DFT results

ScZn2 [Imma]
functional: DFT-r2SCAN
unit cell volume: 205.4 Å³
number of formula units Z: 4

Si2WZr2 [P4/mbm]
functional: DFT-r2SCAN
unit cell volume: 170.3 Å³
number of atoms in the cell: 10

MgCu2-type lanthanum dialuminide
functional: DFT-PBE
unit cell volume (24 atoms): 540.3 Å³
volume per atom: 22.51 Å³

FeSe4Ta [P-6m2]
functional: rev-vdW-DF2
volume of the conventional unit cell: 122.4 Å³
number of atoms in the cell: 6

Cl2Pd3S4 [C2/m]
functional: r2SCAN+rVV10
unit cell volume (18 atoms): 364.0 Å³

Pb2Sb2Te5 [P-3m1]
functional: r2SCAN+rVV10
cell volume V: 301.8 Å³
number of atoms in the cell: 9
volume per atom: 33.53 Å³

TiV2TaC4 [P2/m]
functional: DFT-r2SCAN
unit cell volume (8 atoms): 78.51 Å³

Nb4SiTc3 [P4mm]
functional: DFT-r2SCAN
unit-cell volume (8 atoms): 127.0 Å³

C2FeN2Sr2 [Ibam]
functional: DFT-r2SCAN
unit cell volume (28 atoms): 399.8 Å³

CsRbTiF6 [P3m1]
functional: DFT-PBEsol
unit cell volume: 155.2 Å³
number of formula units Z: 1

AlCuHfNi [F-43m]
functional: TPSS
cell volume (Z = 4): 226.1 Å³

Fe11O17 [C2/c]
functional: r2SCAN+U
unit cell volume (112 atoms): 1133 Å³